First-principles data

Task: estimate the bond-order (force field) result for ZnCdTe<sub>2</sub> in R3m, rhombohedral.
Answer: unit cell volume (hexagonal axes) 368.0 Å³ and number of formula units Z 3

Task: estimate the PET-OMat-S (machine-learned potential) result for Pb4GeTe5 in I4.
Answer: unit cell volume (20 atoms) 685.6 Å³

Task: estimate the N12 result for L12-ordered NiPt<sub>3</sub>.
Answer: unit-cell volume 56.26 Å³ and number of atoms in the cell 4

Q: What does GGA-PBEsol give for AgAlTi<sub>2</sub> in P4/mmm, tetragonal?
A: The cell volume is 63.89 Å³ and the number of atoms in the cell is 4.

Q: What does HSE06 give for ScInRb<sub>2</sub>S<sub>4</sub> in P-3m1, trigonal?
A: The unit cell volume is 198.3 Å³, the number of formula units Z is 1 and the volume per atom is 24.78 Å³.

Q: What does RPBE give for ordered Sn<sub>0.25</sub>Si<sub>0.25</sub>Ge<sub>0.5</sub> in P-4m2, tetragonal?
A: The unit-cell volume (4 atoms) is 105.5 Å³.

Q: What does r²SCAN give for Sc<sub>2</sub>AsSe in C2/m, monoclinic?
A: The unit cell volume is 163.0 Å³ and the number of atoms in the cell is 8.

Q: What does SevenNet-0 (machine-learned potential) give for Al<sub>2</sub>Ga<sub>3</sub>N<sub>4</sub>As in Cm, monoclinic?
A: The conventional cell volume is 264.6 Å³ and the number of formula units Z is 2.

Task: estimate the GGA-PBEsol result for ordered CoGa<sub>0.5</sub>Al<sub>0.5</sub> in Fm-3m, cubic.
Answer: cell volume 181.3 Å³ and number of atoms in the cell 16

Task: estimate the r²SCAN result for TaNaSi<sub>2</sub>O<sub>7</sub> in Pc, monoclinic.
Answer: cell volume (44 atoms) 598.4 Å³

Task: estimate the GGA-PBEsol result for Cd<sub>2</sub>NiC<sub>10</sub>N<sub>4</sub>O<sub>8</sub>H<sub>14</sub>Cl<sub>4</sub> in P-1, triclinic.
Answer: unit-cell volume 516.9 Å³, number of atoms in the cell 43 and volume per atom 12.02 Å³

Task: estimate the r²SCAN result for MoZrO<sub>4</sub> in P2<sub>1</sub>/c, monoclinic.
Answer: unit cell volume 856.1 Å³, number of formula units Z 12 and volume per atom 11.89 Å³

Task: estimate the r²SCAN result for AlRh<sub>5</sub>Hf<sub>2</sub> in Pbam, orthorhombic.
Answer: unit cell volume 241.1 Å³ and number of formula units Z 2

Q: What does r2SCAN+rVV10 give for V5Te4 in C2/m?
A: The cell volume is 386.8 Å³ and the number of atoms in the cell is 18.

Task: estimate the r²SCAN result for RhMnGe in Ima2, orthorhombic.
Answer: unit cell volume 528.8 Å³, number of atoms in the cell 36 and volume per atom 14.69 Å³

Task: estimate the rigid-ion Morse (force field) result for SnTiCa<sub>2</sub>O<sub>6</sub> in I4/m, tetragonal.
Answer: unit cell volume (20 atoms) 238.0 Å³ and volume per atom 11.90 Å³

Task: estimate the GGA-PBEsol result for InZnAsSe in R3m, rhombohedral.
Answer: unit-cell volume (hexagonal axes) 305.2 Å³ and number of atoms in the cell 12

Task: estimate the PBE+U result for FeMnNa<sub>2</sub>F<sub>6</sub> in P4/mbm, tetragonal.
Answer: cell volume V 271.6 Å³ and number of formula units Z 2

Q: What does r2SCAN+rVV10 give for Bi<sub>2</sub>FeNb<sub>6</sub> in P-62m, hexagonal?
A: The conventional cell volume (9 atoms) is 168.6 Å³ and the volume per atom is 18.74 Å³.

Q: What does r²SCAN give for Al<sub>2</sub>Nb<sub>3</sub>C in P4<sub>1</sub>32, cubic?
A: The unit cell volume (Z = 4) is 357.1 Å³.

Task: estimate the r²SCAN result for fluorite-type radium fluoride.
Answer: cell volume V 261.0 Å³ and number of atoms in the cell 12

Task: estimate the LDA result for Y<sub>4</sub>Te<sub>3</sub>Se<sub>3</sub>S in C2, monoclinic.
Answer: unit cell volume (22 atoms) 601.8 Å³ and volume per atom 27.36 Å³

Q: What does r²SCAN give for Bi<sub>3</sub>Pd<sub>2</sub>YSr in P4/nmm, tetragonal?
A: The volume of the unit cell is 377.9 Å³ and the number of formula units Z is 2.

Q: What does r²SCAN give for AlNbC<sub>2</sub> in P3m1, trigonal?
A: The unit cell volume (4 atoms) is 50.03 Å³ and the volume per atom is 12.51 Å³.